r2SCAN + spin-orbit coupling run on C8HCsN4O2 (P-1), electrons (remark: The electrons are so heavy that they may hop rather than move in bands, which the calculation assumes) finished: peak thermoelectric power factor per relaxation time at 300 K = 2.5 ×10¹⁰ W/(m K² s), peak thermoelectric power factor per relaxation time at 600 K = 2.7 ×10¹⁰ W/(m K² s), peak thermoelectric power factor per relaxation time at 900 K = 2.4 ×10¹⁰ W/(m K² s)
r2SCAN + spin-orbit coupling run on InAlO₃ (P6₃/mmc), mobile holes (h⁺) finished: peak thermoelectric power factor per relaxation time at 300 K = 29 ×10¹⁰ W/(m K² s), peak thermoelectric power factor per relaxation time at 600 K = 60 ×10¹⁰ W/(m K² s), peak thermoelectric power factor per relaxation time at 900 K = 75 ×10¹⁰ W/(m K² s)
HSE06 + spin-orbit coupling run on AgCuIn₂Se₄ (I4̄), n-type conduction finished: peak thermoelectric power factor per relaxation time at 300 K = 1.1 ×10¹⁰ W/(m K² s), peak thermoelectric power factor per relaxation time at 600 K = 3.1 ×10¹⁰ W/(m K² s), peak thermoelectric power factor per relaxation time at 900 K = 5.6 ×10¹⁰ W/(m K² s)
HSE06 + spin-orbit coupling run on NaClO₄·2H₂O (P1̄), n-type conduction finished: peak thermoelectric power factor per relaxation time at 300 K = 3.2 ×10¹⁰ W/(m K² s), peak thermoelectric power factor per relaxation time at 600 K = 8.8 ×10¹⁰ W/(m K² s), peak thermoelectric power factor per relaxation time at 900 K = 16 ×10¹⁰ W/(m K² s)
r2SCAN + spin-orbit coupling run on elpasolite Cs₂NaInF₆, mobile holes (h⁺) (remark: The holes are so heavy that they may hop rather than move in bands, which the calculation assumes) finished: peak thermoelectric power factor per relaxation time at 300 K = 14 ×10¹⁰ W/(m K² s), peak thermoelectric power factor per relaxation time at 600 K = 18 ×10¹⁰ W/(m K² s), peak thermoelectric power factor per relaxation time at 900 K = 19 ×10¹⁰ W/(m K² s)
HSE06 + spin-orbit coupling run on Cu₂HgSnTe₂Se₂ (C2), n-type conduction finished: peak τ-scaled power factor σS²/τ at 300 K under the constraint abs(S) ≥ 100 μV K⁻¹ = 0.87 ×10¹⁰ W/(m K² s), peak τ-scaled power factor σS²/τ at 600 K under the constraint abs(S) ≥ 100 μV K⁻¹ = 11 ×10¹⁰ W/(m K² s)
r2SCAN + spin-orbit coupling run on Ba₂SnSbP (P2₁/m), n-type conduction (remark: The undoped crystal's own electrons and holes change the coefficient by 10 μV/K or more up to 10¹⁸ per cm³ at 300 K, up to 10¹⁹ at 600 K and up to 10²⁰ at 900 K, and the second set's often at heavier doping and lower temperature too. Those values hang on the gap, and on giving electrons and holes the same relaxation time. r2SCAN usually makes a gap too narrow. HSE06 gives these bands a gap of 0.23 eV) finished: peak thermoelectric power factor per relaxation time at 300 K = 4.2 ×10¹⁰ W/(m K² s), peak thermoelectric power factor per relaxation time at 600 K = 16 ×10¹⁰ W/(m K² s), peak thermoelectric power factor per relaxation time at 900 K = 29 ×10¹⁰ W/(m K² s)
r2SCAN + spin-orbit coupling run on Si₂Te (Cmcm), mobile holes (h⁺) (remark: The undoped crystal's own electrons and holes change the coefficient by 10 μV/K or more up to 10²⁰ per cm³ at 300 K, up to 10²⁰ at 600 K and up to 10²⁰ at 900 K, and the second set's often at heavier doping and lower temperature too. Those values, of which some even have their sign reversed, hang on the overlap, and on giving electrons and holes the same relaxation time. r2SCAN can close a real gap. HSE06 gives these bands a gap of 0.05 eV) finished: peak thermoelectric power factor per relaxation time at 300 K = 3.8 ×10¹⁰ W/(m K² s), peak thermoelectric power factor per relaxation time at 600 K = 12 ×10¹⁰ W/(m K² s), peak thermoelectric power factor per relaxation time at 900 K = 21 ×10¹⁰ W/(m K² s)
HSE06 + spin-orbit coupling run on SrCu2GeSe4 (Ama2), electrons finished: peak thermoelectric power factor per relaxation time at 300 K = 6.9 ×10¹⁰ W/(m K² s), peak thermoelectric power factor per relaxation time at 600 K = 19 ×10¹⁰ W/(m K² s), peak thermoelectric power factor per relaxation time at 900 K = 29 ×10¹⁰ W/(m K² s)
HSE06 + spin-orbit coupling run on Sr₅SeS₄ (C2/m), mobile holes (h⁺) finished: peak thermoelectric power factor per relaxation time at 300 K = 6.3 ×10¹⁰ W/(m K² s), peak thermoelectric power factor per relaxation time at 600 K = 18 ×10¹⁰ W/(m K² s), peak thermoelectric power factor per relaxation time at 900 K = 30 ×10¹⁰ W/(m K² s)
HSE06 + spin-orbit coupling run on InPSe₃S (P1), n-type conduction finished: peak τ-scaled power factor σS²/τ at 300 K under the constraint abs(S) ≥ 100 μV K⁻¹ = 4.3 ×10¹⁰ W/(m K² s), peak τ-scaled power factor σS²/τ at 600 K under the constraint abs(S) ≥ 100 μV K⁻¹ = 16 ×10¹⁰ W/(m K² s)
r2SCAN + spin-orbit coupling run on clinopyroxene-type LiVO₃, n-type conduction (remark: The electrons are so heavy that they may hop rather than move in bands, which the calculation assumes) finished: peak thermoelectric power factor per relaxation time at 300 K = 8.5 ×10¹⁰ W/(m K² s), peak thermoelectric power factor per relaxation time at 600 K = 11 ×10¹⁰ W/(m K² s), peak thermoelectric power factor per relaxation time at 900 K = 13 ×10¹⁰ W/(m K² s)
r2SCAN + spin-orbit coupling run on AgPtAsS₂ (Cmc2₁), mobile holes (h⁺) (remark: The undoped crystal's own electrons and holes change the coefficient by 10 μV/K or more up to 10¹⁸ per cm³ at 300 K, up to 10¹⁹ at 600 K and up to 10²⁰ at 900 K, and the second set's often at heavier doping and lower temperature too. Those values, of which some even have their sign reversed, hang on the gap, and on giving electrons and holes the same relaxation time. r2SCAN usually makes a gap too narrow. HSE06 gives these bands a gap of 0.69 eV) finished: peak τ-scaled power factor σS²/τ at 600 K under the constraint abs(S) ≥ 100 μV K⁻¹ = 12 ×10¹⁰ W/(m K² s)
r2SCAN + spin-orbit coupling run on HgGeSe (P3m1), electrons (remark: The undoped crystal's own electrons and holes change the coefficient by 10 μV/K or more up to 10¹⁹ per cm³ at 300 K, up to 10¹⁹ at 600 K and up to 10²⁰ at 900 K, and the second set's often at heavier doping and lower temperature too. Those values hang on the gap, and on giving electrons and holes the same relaxation time. r2SCAN usually makes a gap too narrow. HSE06 gives these bands a gap of 0.20 eV) finished: peak τ-scaled power factor σS²/τ at 600 K under the constraint abs(S) ≥ 100 μV K⁻¹ = 29 ×10¹⁰ W/(m K² s), peak τ-scaled power factor σS²/τ at 900 K under the constraint abs(S) ≥ 100 μV K⁻¹ = 66 ×10¹⁰ W/(m K² s)
HSE06 + spin-orbit coupling run on Sr2MgP2 (Cmc21), electrons finished: peak τ-scaled power factor σS²/τ at 300 K under the constraint abs(S) ≥ 100 μV K⁻¹ = 3.6 ×10¹⁰ W/(m K² s), peak τ-scaled power factor σS²/τ at 600 K under the constraint abs(S) ≥ 100 μV K⁻¹ = 13 ×10¹⁰ W/(m K² s), peak τ-scaled power factor σS²/τ at 900 K under the constraint abs(S) ≥ 100 μV K⁻¹ = 33 ×10¹⁰ W/(m K² s)
r2SCAN + spin-orbit coupling run on La2ZnO4 (C2/m), holes finished: peak thermoelectric power factor per relaxation time at 300 K = 13 ×10¹⁰ W/(m K² s)
r2SCAN + spin-orbit coupling run on Sr₄RhNbO₈ (Cmmm), mobile holes (h⁺) finished: peak thermoelectric power factor per relaxation time at 300 K = 9.5 ×10¹⁰ W/(m K² s), peak thermoelectric power factor per relaxation time at 600 K = 15 ×10¹⁰ W/(m K² s), peak thermoelectric power factor per relaxation time at 900 K = 17 ×10¹⁰ W/(m K² s)
r2SCAN + spin-orbit coupling run on Sn₂SiF₈ (C2/m), mobile holes (h⁺) finished: peak thermoelectric power factor per relaxation time at 300 K = 18 ×10¹⁰ W/(m K² s), peak thermoelectric power factor per relaxation time at 600 K = 21 ×10¹⁰ W/(m K² s), peak thermoelectric power factor per relaxation time at 900 K = 19 ×10¹⁰ W/(m K² s)
HSE06 + spin-orbit coupling run on Ag₂MgSnTe₄ (I4̄2m), n-type conduction finished: peak τ-scaled power factor σS²/τ at 300 K under the constraint abs(S) ≥ 100 μV K⁻¹ = 1.6 ×10¹⁰ W/(m K² s)
r2SCAN + spin-orbit coupling run on monoclinic Ga₂Se₃, n-type conduction finished: peak τ-scaled power factor σS²/τ at 300 K under the constraint abs(S) ≥ 100 μV K⁻¹ = 1.7 ×10¹⁰ W/(m K² s), peak τ-scaled power factor σS²/τ at 600 K under the constraint abs(S) ≥ 100 μV K⁻¹ = 19 ×10¹⁰ W/(m K² s)
r2SCAN + spin-orbit coupling run on Na₂HgPb (F4̄3m), n-type conduction (remark: The undoped crystal's own electrons and holes change the coefficient by 10 μV/K or more up to 10²⁰ per cm³ at 300 K, up to 10²¹ at 600 K and up to 10²¹ at 900 K, and the second set's often at heavier doping and lower temperature too. Those values hang on the overlap, and on giving electrons and holes the same relaxation time. r2SCAN can close a real gap. HSE06 gives these bands no gap) finished: peak thermoelectric power factor per relaxation time at 300 K = 7.6 ×10¹⁰ W/(m K² s), peak thermoelectric power factor per relaxation time at 600 K = 28 ×10¹⁰ W/(m K² s), peak thermoelectric power factor per relaxation time at 900 K = 58 ×10¹⁰ W/(m K² s)
HSE06 + spin-orbit coupling run on Cu₂HgGeSe₂S₂ (C2), n-type conduction finished: peak thermoelectric power factor per relaxation time at 300 K = 1.7 ×10¹⁰ W/(m K² s), peak thermoelectric power factor per relaxation time at 600 K = 7.1 ×10¹⁰ W/(m K² s), peak thermoelectric power factor per relaxation time at 900 K = 15 ×10¹⁰ W/(m K² s)
r2SCAN + spin-orbit coupling run on LaRhTeO₆ (P3̄1c), mobile holes (h⁺) (remark: The holes are so heavy that they may hop rather than move in bands, which the calculation assumes) finished: peak thermoelectric power factor per relaxation time at 300 K = 9.2 ×10¹⁰ W/(m K² s), peak thermoelectric power factor per relaxation time at 600 K = 9.7 ×10¹⁰ W/(m K² s), peak thermoelectric power factor per relaxation time at 900 K = 9.7 ×10¹⁰ W/(m K² s)
HSE06 + spin-orbit coupling run on 4H-SnSe₂, n-type conduction finished: peak thermoelectric power factor per relaxation time at 300 K = 7.9 ×10¹⁰ W/(m K² s), peak thermoelectric power factor per relaxation time at 600 K = 22 ×10¹⁰ W/(m K² s), peak thermoelectric power factor per relaxation time at 900 K = 42 ×10¹⁰ W/(m K² s)
r2SCAN + spin-orbit coupling run on Bi₃ScSe₆ (P2₁/m), mobile holes (h⁺) (remark: The undoped crystal's own electrons and holes change the coefficient by 10 μV/K or more up to 10¹⁹ per cm³ at 600 K and up to 10²⁰ at 900 K, and the second set's often at heavier doping and lower temperature too. Those values, of which some even have their sign reversed, hang on the gap, and on giving electrons and holes the same relaxation time. r2SCAN usually makes a gap too narrow. HSE06 gives these bands a gap of 0.56 eV) finished: peak thermoelectric power factor per relaxation time at 300 K = 3.8 ×10¹⁰ W/(m K² s), peak thermoelectric power factor per relaxation time at 600 K = 7.0 ×10¹⁰ W/(m K² s), peak thermoelectric power factor per relaxation time at 900 K = 10 ×10¹⁰ W/(m K² s)
HSE06 + spin-orbit coupling run on monoclinic Cu₂SiS₃ (Cc), n-type conduction finished: peak thermoelectric power factor per relaxation time at 300 K = 15 ×10¹⁰ W/(m K² s), peak thermoelectric power factor per relaxation time at 600 K = 34 ×10¹⁰ W/(m K² s), peak thermoelectric power factor per relaxation time at 900 K = 48 ×10¹⁰ W/(m K² s)
HSE06 + spin-orbit coupling run on Mg₂Al₂Te₂Se₃ (P3̄m1), mobile holes (h⁺) finished: peak thermoelectric power factor per relaxation time at 300 K = 6.4 ×10¹⁰ W/(m K² s), peak thermoelectric power factor per relaxation time at 900 K = 26 ×10¹⁰ W/(m K² s)
r2SCAN + spin-orbit coupling run on Li₂Sn(OH)₆ (P2₁/c), mobile holes (h⁺) (remark: The holes are so heavy that they may hop rather than move in bands, which the calculation assumes) finished: peak thermoelectric power factor per relaxation time at 300 K = 7.3 ×10¹⁰ W/(m K² s), peak thermoelectric power factor per relaxation time at 600 K = 9.3 ×10¹⁰ W/(m K² s), peak thermoelectric power factor per relaxation time at 900 K = 9.3 ×10¹⁰ W/(m K² s)
r2SCAN + spin-orbit coupling run on Sr₂ScNbO₆ (C2/m), n-type conduction finished: peak thermoelectric power factor per relaxation time at 300 K = 25 ×10¹⁰ W/(m K² s), peak thermoelectric power factor per relaxation time at 600 K = 63 ×10¹⁰ W/(m K² s), peak thermoelectric power factor per relaxation time at 900 K = 95 ×10¹⁰ W/(m K² s)
r2SCAN + spin-orbit coupling run on SrBi₂Ta₂O₉ (Aea2), n-type conduction finished: peak τ-scaled power factor σS²/τ at 300 K under the constraint abs(S) ≥ 100 μV K⁻¹ = 5.3 ×10¹⁰ W/(m K² s)
r2SCAN + spin-orbit coupling run on alpha-MoSi₂ (I4/mmm), n-type conduction (remark: The undoped crystal's own electrons and holes change the coefficient by 10 μV/K or more up to 10²¹ per cm³ at 300 K, up to 10²¹ at 600 K and up to 10²¹ at 900 K, and the second set's often at heavier doping and lower temperature too. Those values hang on the overlap, and on giving electrons and holes the same relaxation time. HSE06 gives these bands no gap) finished: peak thermoelectric power factor per relaxation time at 300 K = 0.0055 ×10¹⁰ W/(m K² s), peak thermoelectric power factor per relaxation time at 600 K = 0.062 ×10¹⁰ W/(m K² s), peak thermoelectric power factor per relaxation time at 900 K = 0.66 ×10¹⁰ W/(m K² s)
r2SCAN + spin-orbit coupling run on BaYF5 (C2/c), holes (remark: The holes are so heavy that they may hop rather than move in bands, which the calculation assumes) finished: peak thermoelectric power factor per relaxation time at 300 K = 7.5 ×10¹⁰ W/(m K² s), peak thermoelectric power factor per relaxation time at 600 K = 9.9 ×10¹⁰ W/(m K² s), peak thermoelectric power factor per relaxation time at 900 K = 9.8 ×10¹⁰ W/(m K² s)